Calculated properties

Within r²SCAN, Mg2Zn3SeS4 [#119] is found to have an elastic stiffness constant C11 of 114 GPa, an elastic stiffness constant C12 of 31.3 GPa, an elastic stiffness constant C13 of 56.3 GPa, an elastic stiffness constant C33 of 92.3 GPa, an elastic stiffness constant C44 of 34.3 GPa and an elastic stiffness constant C66 of 15.9 GPa.